DFT results

Task: estimate the AM05 result for Mg2SnSiN4 [I-42m] (at 2 GPa).
Answer: direction-averaged optical dielectric constant 5.231, zero-frequency electronic refractive index (directional average) 2.287 and birefringence (n_e − n_o) -0.181

Task: estimate the HSE06 result for a (0 0 1)-oriented RbCdBr₃ surface [Pnma] (Br termination above Cd, from the bulk band edges).
Answer: surface ionization energy 7.73 eV

Q: What does r²SCAN+rVV10 give for Na₂AgPuBr₈ [P2/m]?
A: The shortest Ag–Br bond length is 2.57 Å, the shortest Pu–Br bond length is 2.74 Å and the shortest Na–Br bond length is 2.86 Å.

Q: What does r²SCAN give for Ta5Nb4Mo [P4/mmm]?
A: The spectral reflectance R(λ) at 450 nm is 50 %, the spectral reflectance R(λ) at 550 nm is 47 %, the spectral reflectance R(λ) at 633 nm is 52 % and the spectral reflectance R(λ) at 650 nm is 54 %.

Task: estimate the mBEEF result for the (100) surface of Sc2Ga3AlN6 [C2/m] (13.6 Å film) (remark: doubtful: it includes the strain energy of another functional's geometry).
Answer: surface energy 2.14 J/m^2

Q: What does r²SCAN+rVV10 give for P4/nmm LaOF(101) on C2/m AlNbO4(001)?
A: The ideal work of separation (W_sep) is 0.97 J/m^2, the shortest film–substrate distance is 1.80 Å and the interface dipole is -0.70 eV.

Task: estimate the r²SCAN+rVV10 result for a (1 0 0)-oriented CuIn₂Se₄ surface [I4̄].
Answer: surface energy 0.46 J/m^2

Q: What does HSE06 give for Zn on Al's site in amorphous Al2SiO5 (mean over sites) (remark: this method missed its lab check; a learned potential made the glass; HSE06 spreads holes too much in silica; only 2 of 6 sites gave a value)?
A: The vertical CTL (-1 → 0) vs. VBM is 0.14 eV and the E_CBM − ε_vert(-1→0) is 5.58 eV.

Task: estimate the EAM (force field) result for TiPt8 [I4/mmm] (remark: without LO-TO splitting).
Answer: ω_max(Γ) 243 cm-1

Q: What does LDA give for Ti2ZrVGe2 [P-4m2] (-1% biaxial strain in the (001) plane)?
A: The D(E) averaged from about 0.2 eV below to about 0.2 eV above E_F is 0.825 states/eV per atom.

Task: estimate the r²SCAN result for Y₂Pt₄GaSn₃ [P4̄m2].
Answer: density of states at the Fermi level with spin-orbit coupling 0.46 per eV per atom

Task: estimate the MACE-MPA-0+D3(BJ) (machine-learned potential) result for ordered Al₀.₅Ga₀.₅N [P3m1] (+2.4% uniaxial strain parallel to [0001]).
Answer: volume per atom 11.1 Å3/atom

Q: What does r²SCAN+rVV10 shifted to the HSE06 gap give for CeGdH₂Br₄ [P6̄m2]?
A: The ordinary refractive index at 589 nm is 1.97 and the refractive index at 589 nm for light polarized along c is 1.89.

Task: estimate the r²SCAN result for the (21-30) surface of 4H-InN [P63mc].
Answer: surface energy 1.57 J/m^2

Task: estimate the r²SCAN result for LaNiRhSbAs [P4/nmm] (remark: metallic, and in good metals electrons carry most of the heat).
Answer: ratio of bulk modulus to shear modulus 2.29, longitudinal acoustic velocity 4.68 km s⁻¹, speed of sound (transverse waves) 2.46 km s⁻¹, mean sound velocity v_m 2.75 km s⁻¹, Debye characteristic temperature 305 K and κ_ph,min 0.74 W m-1 K-1

Q: What does r²SCAN+rVV10 give for BiCrBPTe₆ [P2₁] (remark: the magnetic order is undecided)?
A: The magnetic moment is 0.31 Bohr magnetons per atom.